First-principles data

Calculations on In6IrO12 [No. 148] with r2SCAN meta-GGA yield a specific heat at 300 K of 0.351 J/(g K).
Calculations on ZnInGaO4 (indium gallium zinc oxide) [No. 160] with r2SCAN meta-GGA yield a specific heat at 300 K of 0.438 J/(g K).
Calculations on pyrophanite (manganese(II) titanate) [No. 148] with r²SCAN+U yield a specific heat at 300 K of 0.647 J/(g K).
With r2SCAN meta-GGA, we obtain for Gd2MoO6 [No. 15] a specific heat at 300 K of 0.349 J/(g K).
With r2SCAN meta-GGA, we obtain for barium tetragermanate-type BaSi4O9 [No. 150] a specific heat at 300 K of 0.550 J/(g K).